[DFT-r2SCAN] Pd₁₂La₄Sb in Im-3m, No. 229: total magnetic moment per formula unit = 0.00 Bohr magnetons
[r2SCAN+D4] PN₃S₂Cl₄ in P2₁/m, No. 11: magnetic moment per formula unit = 0.00 μB
[DFT-r2SCAN] Pt₃B in P6₃22, No. 182: net magnetic moment = 0.00 μB/formula unit
[DFT-PBE] CrNaSe₂ in Fd-3m, No. 227: total magnetic moment per formula unit = 3.0 Bohr magnetons
[r2SCAN+rVV10] CaPb3Te4 in Cmmm: magnetic moment = 0.00 μB per formula unit
[r2SCAN+rVV10] AcNaCs₂Cl₆ in Fm-3m, No. 225: magnetic moment = 0.00 μB per formula unit
[DFT-r2SCAN] HfO₂ in Pbcn, No. 60: total magnetic moment per formula unit = 0.00 Bohr magnetons
[rev-vdW-DF2] BiCa₂O in I4/mcm, No. 140: total magnetic moment = 0.00 μB per formula unit
[DFT-r2SCAN] Al₇Co₁₆Fe₉ in Fm-3m, No. 225: magnetic moment = 45.01 μB per formula unit
[DFT-PBE] VNbO₄ in I4₁md, No. 109: total magnetic moment per formula unit = 2.00 μB
[DFT-r2SCAN] Pd₂Co₆C in P4/mmm, No. 123: net moment per formula unit = 0.00 μB
[r2SCAN+rVV10] Zn2SiSe4 in I-4: total spin moment = 0.00 μB per formula unit
[DFT-r2SCAN] Zn₂MgP₂ in P-3m1, No. 164: magnetic moment = 0.00 μB/formula unit
[r2SCAN+rVV10] In₃₁MoP₃₂ in Cmm2, No. 35: magnetic moment = 3.00 μB per formula unit
[DFT-r2SCAN] Zn₃CeAs₃ in Ama2, No. 40: magnetic moment per formula unit = 0.00 μB
[DFT-r2SCAN] Cr2TaO6 in P42/mnm: net moment = 5.00 μB/formula unit
[DFT-PBEsol] SnZnNi₃Tb in R3m, No. 160 (remark: 4f moments left out): total magnetic moment per formula unit = 0.00 Bohr magnetons
[r2SCAN+rVV10] MnTaSe₅ in P2₁/m, No. 11 (remark: not the ground state): total spin moment per formula unit = 3.85 μB
[DFT-r2SCAN] ScAg3 in I4/mmm: total magnetic moment per formula unit = 0.00 Bohr magnetons
[B3LYP] Fe₂Se₃O₉ in P6₃/m, No. 176 (remark: in its own antiferromagnetic order): magnetic moment = 0.00 μB per formula unit
[DFT-PBE] Cu₁₂NiLa in Fm-3c, No. 226: net magnetic moment = 0.00 μB/formula unit
[r2SCAN+rVV10] ZnPbTe₂ in R3m, No. 160: magnetic moment = 0.00 μB per formula unit
[r2SCAN+rVV10] PdSr₃H₄O in P4/mmm, No. 123: total magnetic moment = 0.00 μB/formula unit
[HSE06+D3(BJ)] SnCuO₃ in Pmma, No. 51 (remark: another spin order may be lower): total spin moment = 1.0 μB per formula unit